DFT results

Crystal	Space group	Case	Theory	Remark	Result
C4H4CdCl2N6	#15	-	r²SCAN+rVV10	-	mean Bader charge (Cd) 1.25 e; mean Bader charge (C) 1.07 e; mean Bader charge (N) -0.84 e; mean Bader charge (H) 0.21 e; mean Bader charge (Cl) -0.68 e
ordered Cd0.2Zn0.8Se	#160	-	PET-OMAD-S (machine-learned potential)	-	formation energy -0.6 eV per atom
GdNbO4	I41/a	-	DFT (r2SCAN)	-	formation energy -3.4 eV per atom
InAsS3	#36	hole transport	r²SCAN + spin-orbit coupling	The undoped crystal's own electrons and holes change the coefficient by 10 μV/K or more up to 10¹⁸ per cm³ at 900 K, and the second set's often at heavier doping and lower temperature too. Those values hang on the gap, and on giving electrons and holes the same relaxation time. r2SCAN usually makes a gap too narrow. HSE06 gives these bands a gap of 1.48 eV	Seebeck coefficient at 900 K (doping 1e+18 per cm³) 659 μV/K; Seebeck coefficient at 900 K (doping 1e+19 per cm³) 522 μV/K; Seebeck coefficient at 900 K (doping 1e+20 per cm³) 326 μV/K; Seebeck coefficient at 900 K (doping 1e+21 per cm³) 136 μV/K
La2Rh4PdSb3	P-4m2	-	DFT (r2SCAN)	-	unscreened plasma energy of free electrons 2.84 eV; least unscreened plasma energy over polarisations 1.93 eV; lowest plasmon 13.90 eV; sunlight absorbed by an opaque piece 47 %; daylight through a 10 nm film 30 %; width of hyperbolic range 0.00 eV
BaAg2S2	#164	(0001)-oriented surface, Ag-terminated, with S beneath, from the bulk band edges	hybrid DFT (HSE06)	-	surface electron affinity 3.6 eV
Zn4Si2O7(OH)2	#8	-	DFT (r2SCAN)	-	nearest neighbours (H–O) 0.96 Å; nearest neighbours (Si–O) 1.62 Å; nearest neighbours (Zn–O) 1.92 Å
nickel aluminate	#8	-	r²SCAN+U	-	elastic constant (C44) 107 GPa; elastic constant (C55) 91.0 GPa; elastic constant (C66) 116 GPa; elastic constant (C15) 32.2 GPa; elastic constant (C25) -22.5 GPa; elastic constant (C35) -14.7 GPa